At the PET-OMAD-S (machine-learned potential) level, orthorhombic Zr₂AuHg [Fmmm] shows a conventional cell volume (16 atoms) of 314.4 Å³.
At the GGA-PBE level, rhombohedral InSiTe₃ [R3̄] shows a conventional cell volume (hexagonal axes) of 1037 Å³, a number of formula units Z of 6 and a volume per atom of 34.56 Å³.
At the r2SCAN meta-GGA level, CsBiMoSe5 [P1] shows a conventional cell volume of 2070 Å³ and a number of formula units Z of 8.
According to r2SCAN+D3(BJ), monoclinic RbVOCl₄ [C2] has a conventional cell volume (Z = 2) of 337.9 Å³.
At the r2SCAN+rVV10 level, monoclinic (COS)(CO₂)₅ [Pc] shows a conventional cell volume (Z = 2) of 537.1 Å³.
At the HSE06 hybrid DFT level, MgGa2O4 [Imma] shows a conventional cell volume (Z = 8) of 571.2 Å³.
At the r2SCAN meta-GGA level, tetragonal BaPd₂GaSb [P4/nmm] shows a conventional cell volume of 229.4 Å³ and a number of atoms in the cell of 10.
According to GFN1-xTB (tight binding), rhombohedral SbGa₃P₄ [R3m] has a conventional cell volume (hexagonal axes, Z = 3) of 566.3 Å³.
At the GFN1-xTB (tight binding) level, hexagonal NbMoS₂Se₂ [P6̄m2] shows a conventional cell volume of 105.7 Å³ and a number of atoms in the cell of 6.
According to HSE12s+SOC, monoclinic In₂BBi₃ [Cm] has a conventional cell volume of 320.5 Å³ and a number of formula units Z of 2.
According to GGA-PBE, triclinic Hf₂ZrTiO₈ [P1] has a conventional cell volume of 137.9 Å³ and a number of formula units Z of 1.
According to GGA-PBEsol, rhombohedral Ba₂BiTaO₆ has a conventional cell volume (hexagonal axes) of 468.8 Å³, a number of atoms in the cell of 30 and a volume per atom of 15.63 Å³.
According to GFN1-xTB (tight binding), In3P2As [Imm2] has a conventional cell volume of 324.2 Å³, a number of formula units Z of 2 and a volume per atom of 27.02 Å³.
At the r2SCAN+rVV10 level, monoclinic IrSbTe₄ [P2₁/m] shows a conventional cell volume of 374.8 Å³, a number of atoms in the cell of 12 and a volume per atom of 31.23 Å³.
At the SevenNet-0 (machine-learned potential) level, Fe2GaN3 [Imm2] shows a conventional cell volume of 124.6 Å³ and a number of formula units Z of 2.
At the r2SCAN meta-GGA level, HfTiMnCo [P4mm] shows a conventional cell volume (4 atoms) of 56.59 Å³.